* CH2ClF in P2_1: r²SCAN+SOC valence spin splitting 6 meV, conduction spin splitting 0.00 meV
* Sb2Se3 in P2_1/c: r²SCAN+SOC valence spin splitting 0.00 meV, valence spin splitting coefficient α 0.00 eV Å, conduction spin splitting 0.00 meV, conduction spin splitting coefficient α 0.00 eV Å
* CaY2F8 in P4/mmm: r²SCAN+SOC valence spin splitting 0.00 meV, valence spin splitting coefficient α 0.00 eV Å, conduction spin splitting 0.00 meV, conduction spin splitting coefficient α 0.00 eV Å
* BiAsO4 in I4_1/amd: r²SCAN+SOC valence spin splitting 0.00 meV, valence spin splitting coefficient α 0.00 eV Å, conduction spin splitting 0.00 meV, conduction spin splitting coefficient α 0.00 eV Å
* Na2ScCl5 in Cmcm: r²SCAN+SOC valence spin splitting 0.00 meV, valence spin splitting coefficient α 0.00 eV Å, conduction spin splitting 0.00 meV, conduction spin splitting coefficient α 0.00 eV Å
* PbZrBr6 in C2/m: r²SCAN+SOC valence spin splitting 0.00 meV, valence spin splitting coefficient α 0.00 eV Å, conduction spin splitting 0.00 meV, conduction spin splitting coefficient α 0.00 eV Å
* In4I3Cl in Cmmm: r²SCAN+SOC valence spin splitting 0.00 meV, valence spin splitting coefficient α 0.00 eV Å, conduction spin splitting 0.00 meV, conduction spin splitting coefficient α 0.00 eV Å
* CuAlBr2Cl2 in C2: r²SCAN+SOC valence spin splitting 0.00 meV, valence spin splitting coefficient α 0.07 eV Å, conduction spin splitting 0.00 meV
* BiSbCl6 in P1: r²SCAN+SOC valence spin splitting 6 meV, valence spin splitting coefficient α 0.14 eV Å, conduction spin splitting 460 meV
* ZnTeO3 in Pbca: r²SCAN+SOC valence spin splitting 0.00 meV, valence spin splitting coefficient α 0.00 eV Å, conduction spin splitting 0.00 meV, conduction spin splitting coefficient α 0.00 eV Å
* BaSrBiSbO6 in R3: r²SCAN+SOC valence spin splitting 0.00 meV, conduction spin splitting 5 meV, conduction spin splitting coefficient α 0.24 eV Å
* Pb2Br3F in C2/m: r²SCAN+SOC valence spin splitting 0.00 meV, valence spin splitting coefficient α 0.00 eV Å, conduction spin splitting 0.00 meV, conduction spin splitting coefficient α 0.00 eV Å
* Cs2HgBr4 in Pnma: r²SCAN+SOC valence spin splitting 0.00 meV, valence spin splitting coefficient α 0.00 eV Å, conduction spin splitting 0.00 meV, conduction spin splitting coefficient α 0.00 eV Å
* NaAgPbF6 in P42nm: r²SCAN+SOC valence spin splitting 4 meV, conduction spin splitting 0.00 meV
* La2ScInO6 in P2_1/c: r²SCAN+SOC valence spin splitting 0.00 meV, valence spin splitting coefficient α 0.00 eV Å, conduction spin splitting 0.00 meV, conduction spin splitting coefficient α 0.00 eV Å
* Na6Hf2O7 in P-1: r²SCAN+SOC valence spin splitting 0.00 meV, valence spin splitting coefficient α 0.00 eV Å, conduction spin splitting 0.00 meV, conduction spin splitting coefficient α 0.00 eV Å
* Al2P2Se6 in R3: r²SCAN+SOC valence spin splitting 52 meV, conduction spin splitting 0.00 meV, conduction spin splitting coefficient α 0.18 eV Å
* Cu4CdZnSn2S8 in P-42m: r²SCAN+SOC valence spin splitting 0.00 meV, valence spin splitting coefficient α 0.07 eV Å, conduction spin splitting 2 meV, conduction spin splitting coefficient α 0.26 eV Å
* C12H24N6O6S4 in P-1: r²SCAN+SOC valence spin splitting 0.00 meV, valence spin splitting coefficient α 0.00 eV Å, conduction spin splitting 0.00 meV, conduction spin splitting coefficient α 0.00 eV Å
* Rb2NaLiSe2 in Ibam: r²SCAN+SOC valence spin splitting 0.00 meV, valence spin splitting coefficient α 0.00 eV Å, conduction spin splitting 0.00 meV, conduction spin splitting coefficient α 0.00 eV Å
* vacancy-ordered double perovskite Rb2TeBr6 in Fm-3m: r²SCAN+SOC valence spin splitting 0.00 meV, valence spin splitting coefficient α 0.00 eV Å, conduction spin splitting 0.00 meV, conduction spin splitting coefficient α 0.00 eV Å
* Cs2ScGaS4 in Fddd: r²SCAN+SOC valence spin splitting 0.00 meV, valence spin splitting coefficient α 0.00 eV Å, conduction spin splitting 0.00 meV, conduction spin splitting coefficient α 0.00 eV Å
* Ba2V2Te2O11 in P2_1/m: r²SCAN+SOC valence spin splitting 0.00 meV, valence spin splitting coefficient α 0.00 eV Å, conduction spin splitting 0.00 meV, conduction spin splitting coefficient α 0.00 eV Å
* CsAgIn2Br8 in P-3: r²SCAN+SOC valence spin splitting 0.00 meV, valence spin splitting coefficient α 0.00 eV Å, conduction spin splitting 0.00 meV, conduction spin splitting coefficient α 0.00 eV Å